Calculated properties

r²SCAN+rVV10 run on iron germanide (Fe7Ge3) in No. 12 finished: unit-cell volume = 247.8 Å³, number of atoms in the cell = 20, volume per atom = 12.39 Å³
r²SCAN run on molybdenum ruthenium silicide (MoRu3Si2) in No. 123 finished: unit-cell volume = 78.30 Å³, number of atoms in the cell = 6
PBEsol run on niobium molybdenum cadmium carbide (NbMoCdC) in No. 164 finished: unit-cell volume = 118.7 Å³, number of formula units Z = 2, volume per atom = 14.84 Å³
r²SCAN run on Zr2SbN in P63/mmc finished: unit-cell volume (Z = 2) = 139.9 Å³
HSE06 run on TaCeSbO in No. 129 finished: unit-cell volume (8 atoms) = 166.6 Å³
r²SCAN+U run on iron oxide (Fe4O5) in No. 87 finished: unit-cell volume = 184.9 Å³, number of atoms in the cell = 18, volume per atom = 10.27 Å³
PBEsol run on actinium lanthanum thallium sulfide (AcLaTl2S4) in No. 10 finished: unit-cell volume = 232.2 Å³, number of atoms in the cell = 8
r²SCAN run on lithium manganese boride (LiMn2B7) in No. 6 finished: unit-cell volume = 75.50 Å³, number of formula units Z = 1
r²SCAN+rVV10 run on ThHfBr2Cl6 in C2 finished: unit-cell volume = 576.4 Å³, number of formula units Z = 2
OFR2 run on HfSiC2 in P3m1 finished: unit-cell volume (Z = 1) = 52.35 Å³
r²SCAN run on SrMgO2 in Cmcm finished: unit-cell volume = 223.1 Å³, number of atoms in the cell = 16
SevenNet-0 (machine-learned potential) run on ordered Sn0.125Si0.875C in No. 156 finished: unit-cell volume = 179.3 Å³, number of atoms in the cell = 16
PBEsol+D3 run on cadmium tin chloride (CdSnCl6) in No. 149 finished: unit-cell volume (8 atoms) = 187.8 Å³, volume per atom = 23.48 Å³
CHGNet 0.3.0 (machine-learned potential) run on cadmium tin fluoride (CdSnF6) in No. 148 finished: unit-cell volume (hexagonal axes) = 385.0 Å³, number of formula units Z = 3
PET-MAD-S 1.6 (machine-learned potential) run on W3Mo5 in C2/m finished: unit-cell volume = 254.0 Å³, number of atoms in the cell = 16, volume per atom = 15.88 Å³
r²SCAN run on tin germanide (SnGe) in No. 216 finished: unit-cell volume = 230.2 Å³, number of formula units Z = 4
r²SCAN run on yttrium ruthenium nickel germanide (Y2RuNiGe4) in No. 38 finished: unit-cell volume = 294.9 Å³, number of atoms in the cell = 16
r²SCAN run on calcium erbium tantalum oxide (Ca2ErTaO6) in No. 146 finished: unit-cell volume (hexagonal axes, Z = 3) = 406.5 Å³
PBE+D3(BJ) run on SiS2 in P21/c finished: unit-cell volume (12 atoms) = 268.5 Å³, volume per atom = 22.38 Å³
r²SCAN run on sodium zinc aluminum sulfide (Na3Zn2Al3S8) in No. 81 finished: unit-cell volume (Z = 1) = 349.6 Å³, volume per atom = 21.85 Å³
PBEsol+D3(BJ) run on In3CuAl3Ge2 in P-62m finished: unit-cell volume (Z = 1) = 164.3 Å³
r²SCAN+U run on Mg8AlV15O32 in R-3m finished: unit-cell volume (hexagonal axes, Z = 3) = 1784 Å³, volume per atom = 10.62 Å³
r²SCAN run on intermetallic MgIn5 in No. 12 finished: unit-cell volume = 301.3 Å³, number of atoms in the cell = 12
SevenNet-l3i5 (machine-learned potential) run on iron cobalt boride (FeCoB2) in No. 38 finished: unit-cell volume (Z = 2) = 62.97 Å³
r²SCAN+U run on manganese tin fluoride (MnSnF6) in No. 148 finished: unit-cell volume (hexagonal axes, Z = 3) = 347.0 Å³, volume per atom = 14.46 Å³
PBEsol run on Hf2Fe2BeSiH2 in C2/m finished: unit-cell volume (Z = 2) = 170.1 Å³
PET-MAD-S 1.6+D3(BJ) (machine-learned potential) run on hafnium tin chloride (HfSnCl8) in No. 3 finished: unit-cell volume = 269.9 Å³, number of atoms in the cell = 10
r²SCAN run on BaCa5O6 in C2/m finished: unit-cell volume = 363.3 Å³, number of formula units Z = 2
r²SCAN run on lanthanum scandium oxide (LaScO4) in No. 8 finished: unit-cell volume (Z = 2) = 155.9 Å³
SevenNet-l3i5 (machine-learned potential) run on Al3NP2 in No. 119 finished: unit-cell volume (12 atoms) = 196.1 Å³
r²SCAN run on copper carbide (Cu8C) in No. 225 finished: unit-cell volume (Z = 4) = 402.1 Å³, volume per atom = 11.17 Å³
MACE-MPA-0 (machine-learned potential) run on ScGa2BN4 in No. 8 finished: unit-cell volume = 171.5 Å³, number of formula units Z = 2